Simulation summary

Formula; Symmetry; Case; Functional; Result
cubic VNi5; F-43m, No. 216; at the lattice parameters of ZrNi5; PBEsol+DMFT; linear specific heat coefficient γ 23.718 mJ/(mol K²)
hexagonal Sm3NiAlS7; P63, No. 173; -; r²SCAN; "constant-volume heat capacity at 50 K 70 J/(mol K); constant-volume heat capacity at 100 K 161 J/(mol K); constant-volume heat capacity at 200 K 244 J/(mol K); constant-volume heat capacity at 298 K 271 J/(mol K); constant-volume heat capacity at 600 K 292 J/(mol K); constant-volume heat capacity at 1000 K 296 J/(mol K)"
monoclinic GeSiN2O; Cc, No. 9; -; r²SCAN; "lowest optical phonon frequency at Γ (imaginary shown as negative) 172.1 1/cm; average linear thermal expansion coefficient at 300 K 2.508 ×10⁻⁶ K⁻¹; overall Grueneisen parameter (T = 300 K) 0.392; isobaric heat capacity at 300 K 75.60 J/(mol K); entropy at 298.15 K 64.05 J/(mol K)"
tetragonal BaPdPtGa2; P4/nmm, No. 129; -; r²SCAN; "convex hull distance ΔE_hull 19 meV per atom; cohesion energy 4.31 eV atom⁻¹; N(EF) 0.54 per eV per atom; γ_bare 6.40 mJ/(mol K²); mass density 9.12 g/cm3; formation energy E_f calculated with spin–orbit coupling (SOC) -0.798 eV atom⁻¹"
monoclinic ordered Mo0.5W0.5FeAs2; Pm, No. 6; -; PBEsol+DMFT; linear specific heat coefficient γ 41.32 mJ/(mol K²)
monoclinic La6SnGe2Te3; C2/m, No. 12; -; r²SCAN+rVV10; "convex hull distance ΔE_hull 21 meV per atom; cohesion energy 5.17 eV atom⁻¹; N(EF) 0.11 per eV per atom; γ_bare 3.1 mJ/(mol K²); mass density 6.14 g/cm3; formation energy E_f calculated with spin–orbit coupling (SOC) -1.464 eV atom⁻¹"
tetragonal SrMn2C2; I4/mmm, No. 139; -; r²SCAN; "convex hull distance ΔE_hull 46 meV per atom; cohesion energy 4.77 eV atom⁻¹; N(EF) 0.26 per eV per atom; γ_bare 3.05 mJ/(mol K²); mass density 5.47 g/cm3"
tetragonal TiGaAl2; I4/mmm, No. 139; -; r²SCAN; "convex hull distance ΔE_hull 0.0 meV per atom; cohesion energy 4.12 eV atom⁻¹; N(EF) 0.36 per eV per atom; γ_bare 3.40 mJ/(mol K²); mass density 4.56 g/cm3"